Simulation summary

Crystal & Symmetry & System & Method & Result \\
\hline
Cs4AuHCl2 & P2/m & +1% uniaxial strain along [010] & LAK & calculated energy band gap 2.64 eV \\
Cl$_{7}$CsCu$_{4}$ & #31 & - & r2SCAN+U+rVV10 & avg. Bader vol. (Cs) 36.3 Å3; avg. Bader vol. (Cu) 13.3 Å3; avg. Bader vol. (Cl) 27.8 Å3 \\
Sc3NiPd2 & P4/mmm & - & r2SCAN meta-GGA & DOS at E$_{F}$ 0.59 per eV per atom \\
Ag$_{7}$AuCd$_{2}$Sb & #8 & - & MACE-MPA-0 (machine-learned potential) & wavenumber of the lowest-lying optical phonon at the Brillouin zone centre (negative if imaginary) 51.56 1/cm \\